Calculated properties

PBEsol+DMFT gives WRu4Al3 (space group I4/mmm) a γ of 5.384 mJ/(mol K²).
PBEsol+DMFT gives 1T-vanadium(IV) telluride (VTe2) (under biaxial strain of -4.5% in the (0001) plane, other dimensions fixed) a γ of 12.546 mJ/(mol K²).
PBEsol+DMFT gives TaVAl (space group Imma) a γ of 6.618 mJ/(mol K²).
PBEsol+DMFT predicts that orthorhombic Nb2MoVS8 (space group No. 25) has a γ of 31.34 mJ/(mol K²).
PBEsol+DMFT gives VSSe (space group Cm) (on the lattice of MoSSe) a γ of 12.090 mJ/(mol K²).
PBEsol+DMFT gives monoclinic VW2N3 (space group No. 8) (constrained to the TaW2N3 lattice) a γ of 11.262 mJ/(mol K²).
PBEsol+DMFT gives tetragonal ZrCo4P2 (space group No. 136) a γ of 31.668 mJ/(mol K²).
PBEsol+DMFT predicts that hexagonal ScRuGa (space group No. 189) has a γ of 4.527 mJ/(mol K²).
PBEsol+DMFT predicts that tetragonal Sc2ZrPd (space group No. 123) has a γ of 11.176 mJ/(mol K²).
PBEsol+DMFT gives tetragonal RuPtNiAl3 (space group No. 99) a γ of 4.176 mJ/(mol K²).
PBEsol+DMFT gives tetragonal ZrNi2Sb2 (space group No. 139) a γ of 6.745 mJ/(mol K²).
PBEsol+DMFT gives V2RhC (space group P63/mmc) a γ of 9.532 mJ/(mol K²).
PBEsol+DMFT predicts that CaCoSn2 (space group P4/nmm) (at 6 GPa) has a γ of 8.380 mJ/(mol K²).
PBEsol+DMFT predicts that tetragonal Nd2CuO4 (neodymium copper oxide) (space group No. 139) (at p = 4.5 GPa) has a γ of 3.010 mJ/(mol K²).
PBEsol+DMFT gives monoclinic ordered Mo0.5W1.5Ta (space group No. 10) a γ of 3.540 mJ/(mol K²).
PBEsol+DMFT predicts that the (110) surface plane of orthorhombic MnFe3Co (space group No. 44) (6.0 Å slab) has a γ of 59.10 mJ/(mol K²).
PBEsol+DMFT predicts that hexagonal TiTaAl (space group No. 194) has a γ of 3.195 mJ/(mol K²).
PBEsol+DMFT predicts that trigonal Co3Pd2Ge3 (space group No. 156) has a γ of 35.792 mJ/(mol K²).
PBEsol+DMFT predicts that tetragonal Ta5MoSi2 (space group No. 115) has a γ of 19.408 mJ/(mol K²).
PBEsol+DMFT predicts that PdNi5 (space group P-62m) has a γ of 164.46 mJ/(mol K²).
PBEsol+DMFT predicts that LiRh2In (space group Fm-3m) has a γ of 5.776 mJ/(mol K²).
PBEsol+DMFT predicts that Zn2SbTi3O8 (space group R-3m) (+2% biaxial strain in the (10-10) plane, other dimensions held) has a γ of 23.87 mJ/(mol K²).
PBEsol+DMFT predicts that trigonal VPtSe2Te2 (space group No. 164) has a γ of 24.738 mJ/(mol K²).
PBEsol+DMFT gives NbMoAl6 (space group P4/mmm) a γ of 12.264 mJ/(mol K²).
PBEsol+DMFT predicts that monoclinic ordered Ti0.5Zr0.5Se1.75Te0.25 (space group No. 6) has a γ of 0.894 mJ/(mol K²).
PBEsol+DMFT gives orthorhombic V5Pt (space group No. 65) a γ of 15.858 mJ/(mol K²).
PBEsol+DMFT predicts that L21 TiCo2Al (+1% strain applied along the [110] axis) has a γ of 18.964 mJ/(mol K²).
PBEsol+DMFT gives orthorhombic ZrTi5AlAs2 (space group No. 38) a γ of 9.081 mJ/(mol K²).
PBEsol+DMFT gives tetragonal NbCuIn2 (space group No. 123) a γ of 2.644 mJ/(mol K²).
PBEsol+DMFT gives tetragonal TiTa7 (space group No. 123) a γ of 31.064 mJ/(mol K²).
PBEsol+DMFT gives SrNiAuZn2 (space group Cmcm) a γ of 6.690 mJ/(mol K²).
PBEsol+DMFT gives hexagonal TaRh3 (space group No. 194) a γ of 6.736 mJ/(mol K²).